FeAgO₂ (Cmcm)
functional: PET-OMat-S (machine-learned potential)
cell volume (16 atoms): 205.6 Å³

PdK₂As₂ (Cmcm)
functional: HSEsol
conventional cell volume: 583.0 Å³
number of formula units Z: 4

Rh₄Y₃Ge₁₃ (Pm-3n)
functional: DFT (r2SCAN)
unit cell volume: 720.8 Å³
number of atoms in the cell: 40

C₁₇H₁₀BrNO₄ (P2₁)
functional: r²SCAN+rVV10
unit cell volume (Z = 2): 710.8 Å³
volume per atom: 10.77 Å³

spinel Cr₂NiO₄ (Fd-3m)
functional: optB88-vdW
cell volume V (Z = 8): 574.0 Å³
volume per atom: 10.25 Å³

Pd₂GeSi (P2₁/m)
functional: DFT (PBE)
cell volume: 126.9 Å³
number of formula units Z: 2
volume per atom: 15.86 Å³

scheelite-type WBaO₄ (I4₁/a)
functional: r²SCAN+U
volume of the unit cell: 404.2 Å³
number of atoms in the cell: 24

Fe₂MnO₂F₄ (Pnnm)
functional: r²SCAN+U+rVV10
volume of the conventional unit cell: 207.0 Å³
number of atoms in the cell: 18